First-principles data

HSE06 predicts that Ca on Hf's site next to S on O's site in monoclinic HfO2 (P21/c) has a binding energy (positive if they attract) (Ca_Hf(-2) + S_O(+4) → Ca_Hf–S_O(+2)) of 2.73 eV, a binding energy (positive if they attract) (Ca_Hf(-2) + S_O(+2) → Ca_Hf–S_O(0)) of 1.76 eV and a binding energy (positive if they attract) (Ca_Hf(-2) + S_O(0) → Ca_Hf–S_O(-2)) of 0.37 eV. PBE0 gives Al on Si's site next to interstitial H in α-quartz SiO2 (P3221) a binding energy (positive if they attract) (Al_Si(0) + H_i(+1) → Al_Si–H_i(+1)) of 0.63 eV and a binding energy (positive if they attract) (Al_Si(-1) + H_i(+1) → Al_Si–H_i(0)) of 1.78 eV. PBE0 gives Fe on Ga's site next to S on O's site in beta-Ga2O3 (C2/m) a binding energy (positive if they attract) (Fe_Ga(0) + S_O(+2) → Fe_Ga–S_O(+2)) of 0.07 eV, a binding energy (positive if they attract) (Fe_Ga(0) + S_O(0) → Fe_Ga–S_O(0)) of 0.00 eV and a binding energy (positive if they attract) (Fe_Ga(-1) + S_O(0) → Fe_Ga–S_O(-1)) of 0.18 eV. HSE06 gives an In–In defect pair (In(Zn)–In(Zn)) in ZnO a binding energy (positive if they attract) (In_Zn(+1) + In_Zn(+1) → In_Zn–In_Zn(+2)) of -0.50 eV.